SrSbAsO6 in P-31m was studied in DFT (PBEsol) (remark: doubtful), where its hole mass (harmonic mean over directions) equals 4.168 m_e. Within optB88-vdW, C7H5Bi in Pc is found to have a hole mass (harmonic mean over directions) of 0.598 m_e. Within r2SCAN+D4, C11H17NO3 in P1 (remark: doubtful) is found to have a hole mass (harmonic mean over directions) of 4.778 m_e. Within r2SCAN+rVV10, Ga2S2BrI in Pmm2 (remark: doubtful) is found to have a hole mass (harmonic mean over directions) of 0.467 m_e. MgCuInTe3 in Cm was studied in r2SCAN meta-GGA (remark: doubtful), where its hole mass (harmonic mean over directions) equals 0.303 m_e. Within GLLB-SC, zinc-blende MgSe (+1.12% shear strain between [001] and [110]) is found to have a hole mass (harmonic mean over directions) of 0.631 m_e. Within r2SCAN meta-GGA, Ga4Sn2TeS in I-4 (remark: doubtful: the gap is so narrow that the bands may be inverted) is found to have a hole mass (harmonic mean over directions) of 0.064 m_e. Li3CuCl4 in R3m was studied in DFT (PBEsol), where its hole mass (harmonic mean over directions) equals 1.410 m_e, its shear modulus (Hill average) equals 8.66 GPa, its Young's modulus (Hill average) equals 23.86 GPa, its elastic constant C11 equals 49.81 GPa and its elastic constant C12 equals 28.72 GPa.